## Li6WN4 [P42/nmc]
r²SCAN results
Fröhlich effective mass for holes: 2.0 m_e
Frohlich mass (electron): 1.9 m_e

## zinc-blende CdS [F-43m]
r²SCAN results
Fröhlich effective mass for holes: 0.80 m_e
Frohlich mass (electron): 0.15 m_e